{"compound": "Fm-3m NbN(100) on Fm-3m MgO(100), fit 2", "method": "r2SCAN+rVV10", "shortest distance across [Å]": 2.13, "interface dipole [eV]": 1.50}
{"compound": "Cmcm TiSi2(001) on I-42d CuAlSe2(101)", "method": "r2SCAN+rVV10", "shortest distance across [Å]": 2.27, "interface dipole [eV]": -0.19}
{"compound": "IrO2 (100) [P42/mnm] on La2TiO5 (001) [Pnma]", "method": "r2SCAN+rVV10", "shortest distance across [Å]": 1.86, "interface dipole [eV]": 2.25}
{"compound": "Fd-3m Bi2Ir2O7(111) on R-3m RbSmO2(0001)", "method": "r2SCAN+rVV10", "shortest distance across [Å]": 2.92, "interface dipole [eV]": 4.09}
{"compound": "Im-3m V(100) on Pm-3m BaZrO3(100)", "method": "r2SCAN+rVV10", "shortest distance across [Å]": 2.00, "interface dipole [eV]": 1.00}
{"compound": "La (0001) [P63/mmc] on Sb2Te3 (0001) [R-3m]", "method": "r2SCAN+rVV10", "shortest distance across [Å]": 3.02, "interface dipole [eV]": -1.17}
{"compound": "YbHg (100) [Pm-3m] on SrMoO4 (001) [I41/a]", "method": "r2SCAN+rVV10", "shortest distance across [Å]": 2.24, "interface dipole [eV]": -0.485}
{"compound": "PdCoO2 (01-12) [R-3m] on OsAs2 (001) [Pnnm]", "method": "r2SCAN+rVV10", "shortest distance across [Å]": 1.98, "interface dipole [eV]": 0.135}